Ag4PdCa5 in P4/mmm, No. 123, +1% uniaxial strain along [100] by PET-OMAD-S (machine-learned potential) -> energy difference ΔE with respect to the unstrained lattice 0.321 meV per atom, longitudinal stress in uniaxial tension (+) or compression (−) 0.435 GPa
Ag2BaSiS2Te2 in C2, No. 5, +2.4% biaxial strain in the (001) plane by SevenNet-l3i5 (machine-learned potential) -> energy difference ΔE with respect to the unstrained lattice 3.336 meV per atom, mean in-plane stress σ∥ (positive = tensile) 0.763 GPa
SrIrNi in Imma, -0.8% uniaxial strain along [100] by PET-OMat-S (machine-learned potential) -> energy difference ΔE with respect to the unstrained lattice 0.640 meV per atom, longitudinal stress in uniaxial tension (+) or compression (−) -1.408 GPa
Cd2ZnSe3 in P3m1, No. 156, -2% uniaxial strain along [0001] by Stillinger-Weber (force field) -> energy difference ΔE with respect to the unstrained lattice 2.698 meV per atom, longitudinal stress in uniaxial tension (+) or compression (−) -1.676 GPa
TiHf2S6 in P-3m1, No. 164, +1% biaxial strain in the (0001) plane by MACE-MPA-0+D3(BJ) (machine-learned potential) -> energy difference ΔE with respect to the unstrained lattice 2.221 meV per atom, mean in-plane stress σ∥ (positive = tensile) 1.676 GPa
Ag3AsO3 in R3c, No. 161, +1.5% biaxial strain in the (0001) plane, other dimensions held by MACE-MPA-0+D3(BJ) (machine-learned potential) -> energy difference ΔE with respect to the unstrained lattice 3.044 meV per atom, mean in-plane stress σ∥ (positive = tensile) 2.164 GPa
Co3Si in P6_3/mmc, No. 194, +3% biaxial strain in the (10-10) plane by PET-MAD-S 1.6 (machine-learned potential) -> energy difference ΔE with respect to the unstrained lattice 25.49 meV per atom, mean in-plane stress σ∥ (positive = tensile) 12.87 GPa
Ca2NCl in R-3m, No. 166, +1.5% shear strain between [1-100] and [11-20] by DFT (PBEsol) -> energy difference ΔE with respect to the unstrained lattice 0.629 meV per atom, σ_shear 0.725 GPa
HgCd3S2Te2 in P3m1, No. 156, +2% uniaxial strain along [0001], other dimensions held by DFT-LDA -> energy difference ΔE with respect to the unstrained lattice 3.111 meV per atom, longitudinal stress in uniaxial tension (+) or compression (−) 1.708 GPa